formula; space group; system; method; remark; result
film of NiB(111) on AlN(10-10); -; -; r2SCAN+rVV10; -; "shortest interatomic distance across the interface 1.41 Å; interface dipole potential 1.29 eV"
Na3Cr(BO3)(PO4); P21/m; -; r2SCAN+U; -; "E_above_hull 17 meV atom⁻¹; mass density 3.08 g/cm^3"
TiZrTa2N4; Pmm2; -; MACE-MPA-0 (machine-learned potential); -; bulk modulus 285 GPa
Sc2AuSn; I4/mmm; -; r²SCAN; -; "distance between the nearest scandium and gold atoms 3.04 Å; distance between the nearest scandium and tin atoms 3.04 Å"
rock-salt scandium nitride; -; Zn dopant on a Sc site, in the growth that favours it most; r2SCAN with HSE06 band edges; -; E_form (EF at midgap) 2.17 eV
BeP; C2/m; -; r²SCAN; -; volume 12.3 Å³/atom
BaIr4In12; Im-3m; -; r²SCAN; -; "elastic constant C11 180 GPa; elastic constant C12 5.2 GPa; elastic constant C44 6.3 GPa"
Ni3PdGe4; Pm; -; r²SCAN; -; "avg. Bader charge (Ni) -0.13 e; avg. Bader charge (Pd) -0.43 e; avg. Bader charge (Ge) 0.21 e"
CdAlAsSe; R3m; Se-on-As antisite; r2SCAN+rVV10 with HSE06 band edges; -; "(1+/0) charge transition level above the VBM 1.99 eV; (1+/0) charge transition level below the CBM 0.02 eV"
SrLa2Se4; Pnma; -; r2SCAN+rVV10; -; "E_above_hull 55 meV atom⁻¹; cohesive energy (E_coh) 5.36 eV atom⁻¹; mass density 5.45 g/cm^3"
Sr2ZnNpS5; Cmc21; -; r²SCAN; -; "avg. Bader charge (Sr) 1.56 e; avg. Bader charge (Zn) 0.90 e; avg. Bader charge (Np) 2.02 e; avg. Bader charge (S) -1.21 e"
Zr5VSb2; I4/mcm; -; r²SCAN; -; "Vzz at the V nucleus -1.37 ×10²¹ V/m²; (Vxx − Vyy)/Vzz at the V site 0.00; abs(CQ) for V 1.72 MHz; highest V NQR frequency 0.368 MHz; Vzz at the Sb nucleus -13.2 ×10²¹ V/m²; (Vxx − Vyy)/Vzz at the Sb site 1"
V5CrGe2; P-4m2; -; r²SCAN; -; "V 3d projected DOS at the Fermi level (states/eV per V atom) 1.18; Cr 3d projected DOS at the Fermi level (states/eV per Cr atom) 1.10; Ge 4s projected DOS at the Fermi level (states/eV per Ge atom) 0.010; Ge 4p projected DOS at the Fermi level (states/eV per Ge atom) 0.12"
CeBi3S6; P21/m; -; HSE06; -; calculated smallest direct gap 2.05 eV
A15 niobium-germanium; Pm-3n; -; r²SCAN; -; "shear modulus of elasticity 58 GPa; E 158 GPa"
scheelite-type scandium vanadate; I41/a; electrons in the conduction band; HSE06 with spin–orbit coupling; -; "maximum power factor divided by relaxation time at 300 K 24 ×10¹⁰ W/(m K² s); maximum power factor divided by relaxation time at 600 K 38 ×10¹⁰ W/(m K² s); maximum power factor divided by relaxation time at 900 K 40 ×10¹⁰ W/(m K² s)"
Ba2Pt3InGa4; P-4m2; -; r²SCAN; -; "hyperbolic spectral bandwidth Δ(ħω) 0.00 eV; mean ε2 over 800–2500 nm (interband only, no Drude term) 34"
NaLiMnCl4; Imma; -; r2SCAN+U; -; VB1–VB2 splitting in the spin channel of the VBM 0.00 eV
TiTa2O7; P-1; (001) facet; r²SCAN; -; γ_surf 0.70 J/m2
GeSi3O8; P3221; holes; r2SCAN with spin–orbit coupling; The holes are so heavy that they may hop rather than move in bands, which the calculation assumes; "maximum power factor divided by relaxation time at 300 K 8.9 ×10¹⁰ W/(m K² s); maximum power factor divided by relaxation time at 600 K 12 ×10¹⁰ W/(m K² s); maximum power factor divided by relaxation time at 900 K 12 ×10¹⁰ W/(m K² s)"
ordered HgAs0.25P1.75; P1; -; HSE06; doubtful; harmonic average of the effective mass of holes over crystal directions 0.454 m0
sulvanite Cu3NbTe4; -; -; HSE06; -; "calculated smallest direct gap 2.01 eV; calculated E_gap with SO coupling 1.41 eV"
Zr4CSb2N; P-3m1; -; r²SCAN; -; "unscreened free-electron (Drude) plasma energy 3.93 eV; unscreened plasma energy (minimum over polarisation directions) 3.41 eV; lowest plasmon energy 17.79 eV; Q_LSP (−ε′/ε″) at 633 nm 0.10; solar absorptivity of the opaque material 44 %; luminous transmittance of a 10 nm thick film 31 %"
Y5ZrN6; C2/m; -; r2SCAN, quasi-harmonic to first order; -; "direction-averaged linear expansion coefficient αL(300 K) computed with the r2SCAN functional 7.9 10⁻⁶/K; mean αL (r²SCAN, 300–1000 K) 8.93 10⁻⁶/K; average Grüneisen parameter at 300 K (r2SCAN) 1.77; thermal pressure coefficient αK_T at 300 K calculated with r²SCAN 4.27 MPa/K"